DFT results

## InAl4P3As2 in Imm2
DFT (r2SCAN) results
volume of the unit cell: 448.3 Å³
number of formula units Z: 2
volume per atom: 22.42 Å³

## Mg3BiAs2P in C2/m
r2SCAN+rVV10 results
volume of the unit cell: 672.3 Å³
number of atoms in the cell: 28

## AgTi7 in Fm-3m
EAM (force field) results
volume of the unit cell (32 atoms): 574.8 Å³

## KIBr in C2/m
PET-OMAD-S (machine-learned potential) results
volume of the unit cell (12 atoms): 528.1 Å³

## ScRuRh2B in P4/mmm
OFR2 results
volume of the unit cell (5 atoms): 67.94 Å³

## Na3TaS4 in P-42_1c
r2SCANh results
volume of the unit cell (Z = 2): 370.2 Å³

## Hf2MoSe6 in C2/m
rev-vdW-DF2 results
volume of the unit cell: 424.3 Å³
number of formula units Z: 2
volume per atom: 23.57 Å³

## Ti4Hg2AlN2 in R3m
DFT (r2SCAN) results
volume of the unit cell (hexagonal axes, 27 atoms): 389.9 Å³

## Y2Ni2I in P-6m2
r2SCAN+rVV10 results
volume of the unit cell: 113.6 Å³
number of atoms in the cell: 5

## SiSn in F-43m
DFT (PBEsol) results
volume of the unit cell: 215.7 Å³
number of formula units Z: 4

## rock-salt NaI
rSCAN results
volume of the unit cell: 270.4 Å³
number of formula units Z: 4
volume per atom: 33.80 Å³

## GeWO5 in Cm
DFT (PBEsol) results
volume of the unit cell: 487.4 Å³
number of atoms in the cell: 42
volume per atom: 11.61 Å³

## BaGeB2O6 in P1
DFT (r2SCAN) results
volume of the unit cell (Z = 1): 113.0 Å³

## La2PtCu3Al4 in P-4m2
DFT (r2SCAN) results
volume of the unit cell: 188.9 Å³
number of formula units Z: 1
volume per atom: 18.89 Å³

## LiAlSe2 in I-42d
DFT (PBEsol) results
volume of the unit cell (Z = 4): 366.2 Å³

## Cs2Ba5Au11Sn2 in R-3m
DFT (PBE) results
volume of the unit cell (hexagonal axes): 1976 Å³
number of formula units Z: 3

## Sr2Cu2VO5 in Immm
PBE+U results
volume of the unit cell (Z = 2): 267.4 Å³

## MnRuAs in P-62m
DFT (r2SCAN) results
volume of the unit cell: 133.0 Å³
number of atoms in the cell: 9

## Cs2RbNbBr8 in P2/m
r2SCAN+rVV10 results
volume of the unit cell (12 atoms): 485.2 Å³

## Sr2GeO4 in Fddd
rigid-ion Morse (force field) results
volume of the unit cell: 932.0 Å³
number of atoms in the cell: 56
volume per atom: 16.64 Å³

## LiAs in P2_12_12_1
DFT (r2SCAN) results
volume of the unit cell: 297.6 Å³
number of atoms in the cell: 16

## Pb in Im-3m
DFT (PBE) results
volume of the unit cell: 63.24 Å³
number of atoms in the cell: 2
volume per atom: 31.62 Å³

## CdMnO2 in Pmmm
DFT (PBE) results
volume of the unit cell: 49.80 Å³
number of formula units Z: 1

## Nb4VMo3Cr16 in P-43m
DFT (r2SCAN) results
volume of the unit cell (Z = 1): 316.7 Å³
volume per atom: 13.20 Å³